Computed values

Formula & Symmetry & Theory & Result \\
\hline
HfS$_{2}$Cl$_{2}$ & #12 & r2SCAN+rVV10 & electron effective mass at 3° from [101] 1.1 mₑ; effective electron mass m*$_{e}$ (∥ [10−1]) 2.5 mₑ; electron effective mass m$_{e}$* along the b direction 3.2 mₑ \\
Ga$_{3}$PtCa$_{4}$ & #25 & r2SCAN meta-GGA & superconducting gap Δ 0.026 meV; λ$_{L}$ 68 nm; coherence length 2600 nm; γ (with electron-phonon mass enhancement) 15 mJ/(K² mol of formula units); N(E$_{F}$) for both spins 0.55 per eV per atom; intraband plasma frequency Ω$_{p}$ 3.4 eV \\
In$_{3}$Na$_{2}$Ge & #8 & r2SCAN meta-GGA & per-atom electron population of the occupied Ge(4p) states 3.1; occupied Ge 4p band center relative to the Fermi level -2.59 eV \\
GaPtU & #189 & r2SCAN meta-GGA & formation energy -0.85 eV/atom \\